DFT results

MS-B86bl predicts that GaAl₃As₂Bi₂ in P3m1, no. 156 has a volume of the unit cell of 222.1 Å³, a number of atoms in the cell of 8 and a volume per atom of 27.76 Å³.